Sr2AlIrO6 (space group Fm-3m, cubic) was studied in r2SCAN, where its cell volume (40 atoms) equals 458.0 Å³.

Sr2ZrTaO6 (space group Fm-3m) was studied in AM05, where its cell volume (40 atoms) equals 543.9 Å³.

wurtzite gallium mononitride was studied in r2SCAN, where its unit cell volume (4 atoms) equals 45.48 Å³ and its volume per atom equals 11.37 Å³.

AlIrS (space group P2_13, cubic) was studied in r2SCAN, where its conventional cell volume (Z = 4) equals 201.2 Å³.

Within r2SCAN, CaSc3In4 (space group R-3m) is found to have a cell volume V (hexagonal axes, 24 atoms) of 567.1 Å³ and a volume per atom of 23.63 Å³.

Within PET-MAD-S 1.6 (machine-learned potential), SnSiO4 (space group P-42_1m, tetragonal) is found to have a cell volume V of 117.9 Å³ and a number of formula units Z of 2.

Within r2SCAN, Zr2O (space group P4_2/mnm, tetragonal) is found to have a unit cell volume of 96.18 Å³ and a number of atoms in the cell of 6.

Within BLYP, C14 HfAl2 (space group P6_3/mmc, hexagonal) is found to have a cell volume V of 213.5 Å³, a number of formula units Z of 4 and a volume per atom of 17.79 Å³.

Within PET-OMat-S (machine-learned potential), Lu5Ru4In (space group P4/mmm, tetragonal) is found to have a volume of the conventional unit cell (Z = 1) of 198.4 Å³.

C3PN3 (space group R3m) was studied in r2SCAN+D4, where its volume of the conventional unit cell (hexagonal axes, 21 atoms) equals 315.0 Å³ and its volume per atom equals 15.00 Å³.

Hg4Zn2SeS2Te3 (space group Pm) was studied in Stillinger-Weber (force field), where its conventional cell volume (Z = 1) equals 332.3 Å³.

Within PBEsol, Na2Li2HfO4 (space group C2/m, monoclinic) is found to have a unit cell volume (Z = 2) of 213.7 Å³.

L12 TiIr3 was studied in rev-vdW-DF2, where its conventional cell volume equals 57.28 Å³ and its number of atoms in the cell equals 4.

Rb2ScInBr6 (space group R-3, rhombohedral) was studied in optPBE-vdW, where its cell volume V (hexagonal axes, Z = 3) equals 1113 Å³.

Sc4BiSb3 (space group Cmmm, orthorhombic) was studied in r2SCAN+SOC, where its unit cell volume equals 412.9 Å³ and its number of formula units Z equals 2.

Within SCAN, USi3 (space group Pm-3m) is found to have a unit cell volume of 62.84 Å³ and a number of atoms in the cell of 4.

Within r2SCAN+rVV10, Ba2CrCl6 (space group P-1, triclinic) is found to have a unit cell volume (Z = 1) of 246.5 Å³.

Within r2SCAN+D3(BJ), VMo3Se7Te (space group P3m1, trigonal) is found to have a cell volume (Z = 1) of 252.1 Å³.

Sc2RuTe2 (space group I-42d, tetragonal) was studied in r2SCAN, where its unit cell volume (Z = 4) equals 467.0 Å³ and its volume per atom equals 23.35 Å³.

Within r2SCAN, orthorhombic gadolinium ferrite is found to have a volume of the unit cell of 229.4 Å³, a number of formula units Z of 4 and a volume per atom of 11.47 Å³.

Within PET-OMat-S (machine-learned potential), NbV7B8 (space group C2, monoclinic) is found to have a unit cell volume (32 atoms) of 302.7 Å³.

Sr2ZnCdO2S2 (space group Cm) was studied in SevenNet-0 (machine-learned potential), where its unit cell volume equals 343.6 Å³ and its number of formula units Z equals 2.

Within HSE06, Ba3Mg6Pt3Ag2Au (space group Fmm2, orthorhombic) is found to have a volume of the conventional unit cell (Z = 4) of 1483 Å³.

NbOF2 (space group P4/mmm, tetragonal) was studied in LDA, where its cell volume V (Z = 1) equals 62.18 Å³.